Ga2Ru2Th in Fddd | r2SCAN | volume per atom 18.8 Å^3/atom